| Crystal | Symmetry | System | Method | Remark | Result |
|---|---|---|---|---|---|
| InVO4 | Cmcm | - | r²SCAN+D3(BJ)-ATM | - | formation energy per atom -2.29 eV atom⁻¹ |
| CaAlSiN3 | P21 | neutral He interstitial, 36-atom cell, from the pure elements | DFT (PBEsol) | - | formation enthalpy 1.46 eV |
| tetragonal CoZr2H5 | P4/ncc | (211) slab, top layer H, then H and H | r2SCAN meta-GGA | - | vacuum work function 3.94 eV |
| monoclinic FrSeO2F | P21/m | - | r2SCAN meta-GGA | - | first-neighbor distance r(Se–O) 1.64 Å; first-neighbor distance r(Se–F) 1.88 Å; first-neighbor distance r(Fr–O) 3.17 Å |
| monoclinic SrO2 | C2/c | Vac_Sr center, assuming phase equilibrium with the bulk decomposition products | r²SCAN with HSE06 band edges | further charges may be stable | formation energy (EF = Eg/2) 0.03 eV |
| orthorhombic MoNbHf | Imma | - | HSE06 hybrid DFT | - | mean density of states in a window of roughly ±0.2 eV centred on EF 0.859 states/eV per atom |
| Ag5Au | Cmmm | - | r2SCAN meta-GGA | - | real part ε1 of the complex permittivity for 633 nm light -17; ε2 at 633 nm 1.7 |
| tetragonal PtCo4 | I4/m | (121) slab | r2SCAN meta-GGA | - | vacuum work function 5.01 eV |
| rhombohedral AlGa6Mg12 | R-3 | - | r2SCAN meta-GGA | - | CIELAB lightness 94; a* (CIELAB colour) 0.00; yellowness (b*) 0.00; colour coordinate C* (CIELAB) 0.00 |
| rhombohedral Ti2HfC2 | R-3m | - | r2SCAN meta-GGA | - | average volume per atom 13.2 Å^3/atom |
| glassy Ge22S78 | - | - | r²SCAN+rVV10 | a learned potential made the glass | mass density (ρ) 2.386 g/cm3; Young's modulus E 10.276 GPa; mean coordination number ⟨r⟩ 2.440; mean bond length 2.188 Å; ΔE_form -0.164 eV atom⁻¹ |
| MnGaMoO6 | P42nm | - | r²SCAN+U | - | mean local plus induced spin moment per Mn atom 3 μB; mean local plus induced spin moment per Mo atom 1 μB |
| orthorhombic CuRhNi14 | Amm2 | - | r2SCAN meta-GGA | - | magnetization 0.73 T; spin polarization at the Fermi level -76 % |
| orthorhombic V2TiC2 | Immm | - | r2SCAN meta-GGA | - | Bader volume averaged over Ti sites 10.2 Å^3; Bader volume averaged over V sites 10.6 Å^3; Bader volume averaged over C sites 12.0 Å^3 |
| P63/mmc Al5C3N(0001) on R-3m KNdTe2(0001) | - | - | r²SCAN+rVV10 | - | work per unit area to separate the interface into two free surfaces 0.23 J/m²; shortest nearest-neighbor distance across the interface 3.22 Å; interface dipole potential step ΔV 0.80 eV |
| orthorhombic Al2Ra2O5 | Ima2 | - | r2SCAN meta-GGA | - | mh* (∥ c) 2.5 m_e; hole effective mass along b 2.5 m_e; effective hole mass parallel to a 5.2 m_e |